Simulation summary

We ran DFT-r2SCAN on interstitial chromium (Cr_{i}) diffusion in GaN (gallium(III) nitride) (triply positive, unpaired electrons: 3) and found that its barrier to migration along the (0 0 1) plane is 2.17 eV and its upper-bound migration barrier for 3D percolation is 2.41 eV.
We ran DFT-HSE06 on interstitial potassium (K_{i}) diffusion in ZnO (zinc(II) oxide) (singly positive) and found that its barrier to migration along the (0 0 1) plane is 0.35 eV.
When O migration by the vacancy mechanism in ZnS (F-43m) (zinc-blende, on S's site, paired with a vacancy of S, charge 0) is calculated with DFT-r2SCAN, the migration barrier for 3D diffusion is 2.76 eV.
When diffusion of carbon-site germanium via carbon vacancies in diamond-cubic carbon (Fd-3m, No. 227) (doubly negative) is calculated with DFT-HSE06, the migration barrier for 3D diffusion is 8.47 eV and the energy at the top of the highest solute-atom jump is 8.47 eV.
When diffusion of iridium-site germanium via iridium vacancies in Ir (iridium) is calculated with DFT-r2SCAN, the migration barrier for 3D diffusion is 2.17 eV, the energy at the top of the highest solute-atom jump is 0.11 eV, the diffusional activation energy is 3.40 eV, the formation energy of a vacancy is 1.58 eV and the E_bind of the vacancy-impurity complex (attractive if > 0) is 0.35 eV.
When diffusion of zirconium-site tantalum via zirconium vacancies in monoclinic zirconium oxide (P2_1/c, No. 14) (triply negative) is calculated with DFT-HSE06, the energy barrier for migration along [0 0 1] is 3.32 eV and the energy at the top of the highest solute-atom jump is 2.30 eV.
We ran HSE06 on a learned potential's paths on V_{Ba} migration in Ba5SrO6 (C2/m, No. 12) (ion charge: 2, path: the easiest) and found that its activation energy for migration is 1.26 eV.
When Zn migration by the interstitial mechanism in InGaAs2 (ordered zinc-blende, charge +2) is calculated with DFT-r2SCAN, the hopping barrier within the (0 0 1) plane is 0.72 eV.
We ran HSE06 on a learned potential's paths on V_{In} migration in InRuO4 (P2_1/c, No. 14) (ion charge: 3, path: the easiest) and found that its activation energy for migration is 1.76 eV.
We ran DFT-HSE06 on Mn migration by the interstitial mechanism in GaSb (zinc-blende, charge +1, unpaired electrons: 4) and found that its activation energy for 3D migration is 0.25 eV.
We ran r2SCAN on a learned potential's paths on V_{O} migration in SrZrO3 (strontium zirconium oxide) (Pnma, No. 62) (ion charge: -2, path: the easiest) and found that its activation energy for migration is 0.59 eV.
When diffusion of aluminum-site gallium via aluminum vacancies in corundum aluminium oxide (triply negative) is calculated with RPA+ on HSE06's orbitals (remark: this method missed its lab check), the activation energy for 3D migration is 2.46 eV.
We ran DFT-HSE06 on diffusion of indium-site calcium via indium vacancies in bixbyite indium sesquioxide (Ia-3, No. 206) (net charge -4) (remark: The guest and the vacancy have formal charges of one sign, so they may repel, and be kept together only by the definition) and found that its migration barrier for 3D diffusion is 2.11 eV and its energy at the top of the highest solute-atom jump is 1.86 eV.
When Cl migration by the interstitial mechanism in TiO2 (I41/amd) (anatase, charge +1) is calculated with DFT-HSE06, the barrier to migration along the (0 0 1) plane is 0.95 eV.
We ran DFT-HSE06 on interstitial boron (B_{i}) diffusion in MgO (magnesia) (singly negative, unpaired electrons: 2) and found that its migration barrier for 3D diffusion is 3.10 eV.
We ran RPA+ on r2SCAN's orbitals on N migration by the interstitial mechanism in LiTaO3 (rhombohedral, charge +3) (remark: this method missed its lab check) and found that its hopping barrier within the (0 0 1) plane is 0.90 eV.
We ran DFT-HSE06 on interstitial copper (Cu_{i}) diffusion in bixbyite yttrium(III) oxide (singly positive) (remark: The test that the top is a first-order saddle didn't settle; this method missed its lab check) and found that its activation energy for 3D migration is 0.79 eV.
When Br migration by the interstitial mechanism in SiC (F-43m) (3C, charge -1) is calculated with DFT-r2SCAN (remark: The final single points moved r2SCAN's barrier by -0.14 eV, so it depends on the k-points, or on which electronic state a run finds), the migration barrier for 3D diffusion is 1.16 eV.
We ran DFT-HSE06 on interstitial calcium (Ca_{i}) diffusion in ZnTe (zinc telluride) (doubly positive) (remark: this method missed its lab check) and found that its activation energy for 3D migration is 1.39 eV.
We ran RPA+ on r2SCAN's orbitals on diffusion of scandium-site magnesium via scandium vacancies in bixbyite scandium(III) oxide (net charge -4) (remark: The guest and the vacancy have formal charges of one sign, so they may repel, and be kept together only by the definition; this method missed its lab check) and found that its activation energy for 3D migration is 2.51 eV.
When diffusion of oxygen-site nitrogen via oxygen vacancies in α-quartz silicon dioxide (P3_221, No. 154) (singly positive) is calculated with DFT-r2SCAN (remark: r2SCAN's barrier changed by -0.33 eV from the smaller supercell to the larger, so it may not be converged in the cell's size; In r2SCAN a form with the empty site further from the guest, or the host further rearranged, lies up to 1.1 eV below the lowest compact form; The r2SCAN search in 72 sites also met a path whose top is at only about 3.4 eV), the migration barrier for 3D diffusion is 4.10 eV and the energy at the top of the highest solute-atom jump is 4.10 eV.
We ran r2SCAN on a learned potential's paths on V_{O} migration in La2O(CN2)2 (C2/c, No. 15) (ion charge: -2, path: the easiest) and found that its activation energy for migration is 1.43 eV.
We ran r2SCAN on a learned potential's paths on Ca migration by the interstitial mechanism in antiperovskite Ca3BiN (Pm-3m) (charge: 2, path: the easiest) and found that its activation energy for migration is 0.35 eV.
When interstitial potassium (K_{i}) diffusion in ordered crystalline IGZO (singly positive) is calculated with RPA+ on HSE06's orbitals (remark: r2SCAN's barrier changed by -0.36 eV from the smaller supercell to the larger, so it may not be converged in the cell's size; In r2SCAN a form with the displaced host atom further from the guest, or the host further rearranged, lies up to 0.2 eV below the lowest compact form; r2SCAN's value in the smaller cell, where this and the later corrections are taken, differs from the larger cell's by 0.36 eV; this method missed its lab check), the migration energy barrier in the [0 1 0] direction is 0.98 eV.
We ran DFT-r2SCAN on interstitial phosphorus (P_{i}) diffusion in CdTe (cadmium telluride) (singly negative) (remark: In r2SCAN, at the highest saddle, a mostly filled level lies 0.28 eV above the host's conduction edge, so with that method's gap the defect may not hold this charge there; this method missed its lab check) and found that its activation energy for 3D migration is 0.59 eV.
We ran DFT-HSE06 on interstitial sulfur (S_{i}) diffusion in AlAs (aluminum arsenide) (net charge 0) and found that its activation energy for 3D migration is 0.92 eV.
When V_{Pd} migration in Pd3As2S8 (P-3m1, No. 164) (ion charge: 2, path: the easiest) is calculated with HSE06 on a learned potential's paths, the activation energy for migration is 1.49 eV.
When interstitial phosphorus (P_{i}) diffusion in β-silicon nitride (P6_3/m, No. 176) (singly negative) is calculated with DFT-r2SCAN, the energy barrier for migration along [0 0 1] is 0.71 eV and the upper-bound migration barrier for 3D percolation is 3.29 eV.
We ran DFT-HSE06 on interstitial germanium (Ge_{i}) diffusion in rhombohedral lanthanum aluminum oxide (R-3c, No. 167) (net charge 0) (remark: r2SCAN's barrier changed by -0.39 eV from the smaller supercell to the larger, so it may not be converged in the cell's size) and found that its migration barrier for 3D diffusion is 1.59 eV.
When V_{Pb} migration in Pb4ZrTi3O12 (PZT 25/75) (I4mm, No. 107) (ion charge: 2, path: the easiest) is calculated with r2SCAN on a learned potential's paths, the activation energy for migration is 2.73 eV.
We ran r2SCAN on a learned potential's paths on V_{Ti} migration in Ti3NbC2 (R-3m, No. 166) (path: the easiest) and found that its activation energy for migration is 2.56 eV.
We ran DFT-HSE06 on interstitial chlorine (Cl_{i}) diffusion in AlN (aluminum nitride) (singly negative) (remark: r2SCAN's barrier changed by +0.32 eV from the smaller supercell to the larger, so it may not be converged in the cell's size) and found that its barrier to migration along the (0 0 1) plane is 1.12 eV.